Calculated properties

* Cu2HgSnSe3S (No. 8), N(S) defect: r2SCAN with HSE06 band edges transition level ε(0/-) measured from the VBM 0.07 eV, transition level ε(0/-) measured down from the CBM 0.34 eV
* titanium nitride (100)/RbDyS2(10-14) interface: r2SCAN+rVV10 shortest nearest-neighbour distance across the interface 2.48 angstrom, potential step due to the interface dipole 0.292 eV
* melt-quenched amorphous In–O (40 at.% In and 60 at.% O), Y(In) defect: HSE (remark: this method missed its lab check; a learned potential made the glass; only 3 of 6 sites gave a value) σ of the vertical level E − E_V over sites, q = +1 → 0 0.03 eV
* NiCuPb2 (No. 164): LDA minimum optical phonon frequency ω_min at the Γ point (imaginary modes negative) 91.82 1/cm
* LaSCl (No. 62): HISS+SOC calculated band gap 3.02 eV
* 4H-SiC (P63mc), interstitial N next to interstitial O: HSE (remark: N_i–O_i can rearrange into a lower defect; shallow levels aren't counted) most positive stable net charge 2 e, lowest stable charge state -1 e
* V12Ga3Al (Pmmm): r²SCAN resistivity–mean free path product along the worst axis 37.2 ×10⁻¹⁶ Ω m²
* BaTi2O5 (Pnma), Nb on Ti's site, site 4c at 0.27 0.25 0.9: r2SCAN with HSE06 band edges zero-phonon energy for hole capture at a centre of charge 0 3.85 eV, Franck–Condon relaxation energy on hole trapping by the 0 charge state 0.79 eV, ⟨ħω⟩ (h⁺ capture, initial q = 0) 83 meV, Huang–Rhys factor S (lower bound, hole capture, q = 0) 9.5, classical barrier for nonradiative hole capture in charge state 0 2.94 eV, emission maximum assuming radiative hole capture by a center of charge 0 3.05 eV